| formula | space group | system | functional | electronic heat capacity coefficient γ [mJ/(mol K²)] |
|---|---|---|---|---|
| PdTcO4 | #14 | +3% biaxial strain in the (001) plane | PBEsol+DMFT | 14.628 |
| SnNiIn | #216 | - | PBEsol+DMFT | 2.793 |
| AlPt2Co3 | #123 | - | PBEsol+DMFT | 106.92 |
| V2HfN | #65 | - | PBEsol+DMFT | 13.788 |